Simulation summary

Calculations on La2Rh4Zn5In (Cmmm) with PET-OMat-S (machine-learned potential) (remark: doubtful: the cell and its end members may not have kept one structure) yield an energy relative to the composition-weighted average of LaRh₂Zn₃ and LaRh₂In₃ in their P6/mmm forms of 4.650 meV atom⁻¹.